Computed values

With DFT-r2SCAN, we obtain for the hexagonal TlGd2(11-20) surface in P63/mmc, hexagonal (TlGd2 termination above TlGd2) a surface energy σ of 0.9 J/m^2.
With r²SCAN+rVV10, we obtain for the tetragonal Au4AgBa2Sb3(001) surface in P-4m2, tetragonal (half a plane of Au termination above Sb) a surface energy σ of 0.7 J/m^2.
Calculations on the tetragonal Fe5SiB2(111) surface in I4/mcm, tetragonal with DFT-r2SCAN yield a surface energy σ of 2.5 J/m^2.
With DFT-r2SCAN, we obtain for the rhombohedral CoMn3Si4(2-1-13) surface in R3, rhombohedral a surface energy σ of 1.9 J/m^2.
With r²SCAN+rVV10, we obtain for the monoclinic AlMg8(20-1) surface in C2/m, monoclinic a surface energy σ of 0.8 J/m^2.
With PBEsol+D3(BJ), we obtain for the (100) surface of CuIn2AsTe2 in I-4m2 (4.4 Å film) (remark: doubtful: it includes the strain energy of another functional's geometry) a surface energy σ of 0.7 J/m^2.
With r²SCAN+rVV10, we obtain for the TiNiSi-type CoMnGe(010) surface (7.4 Å slab) a surface energy σ of 2.1 J/m^2.
With r²SCAN+rVV10, we obtain for the monoclinic WBi4Ag2O10(100) surface in Pc, monoclinic a surface energy σ of 0.9 J/m^2.